DFT results

crystal; space group; theory; result
CaLuNi2As2; P-3m1, #164; DFT-r2SCAN; unit cell volume (Z = 1) 109.3 Å³
MnZn2Ga2P4; Cm, #8; r2SCAN+rVV10; "unit cell volume (Z = 4) 688.0 Å³; volume per atom 19.11 Å³"
RbInS2; C2/c, #15; DFT-PBEsol; "unit cell volume 1878 Å³; number of atoms in the cell 64"
YPd3In2; P-3m1, #164; DFT-r2SCAN; "volume of the unit cell (Z = 2) 223.9 Å³; volume per atom 18.66 Å³"
YPd2Ga; Pnma, #62; DFT-r2SCAN; volume of the unit cell (Z = 4) 291.2 Å³
Sr2BaAl; P4mm; vdW-DF; "volume of the conventional unit cell (4 atoms) 176.2 Å³; volume per atom 44.04 Å³"
TiSn4Se10; C2/m; rVV10; "unit cell volume 784.8 Å³; number of atoms in the cell 30"
Hg4SnSe4Te; R3m, #160; DFT-PBEsol; "unit-cell volume (hexagonal axes) 729.3 Å³; number of atoms in the cell 30"